Computed values

orthorhombic Cu(PF₆)F [Imma, No. 74] was studied in r2SCAN+U, where its field gradient Vzz (Cu) equals 23.3 ×10²¹ V/m², its field gradient's asymmetry (Cu) equals 0.06, its quadrupole coupling size (Cu) equals 124 MHz, its highest NQR line (Cu) equals 62.0 MHz, its field gradient Vzz (P) equals -3.94 ×10²¹ V/m² and its field gradient's asymmetry (P) equals 0.08.
Within r²SCAN, orthorhombic lithium oxide LiO₂ [Pbca, No. 61] is found to have a field gradient Vzz (Li) of 0.24 ×10²¹ V/m², a field gradient's asymmetry (Li) of 0.12, a quadrupole coupling size (Li) of 0.234 MHz, a highest NQR line (Li) of 0.118 MHz, a field gradient Vzz (O) of -25.2 ×10²¹ V/m² and a field gradient's asymmetry (O) of 0.84.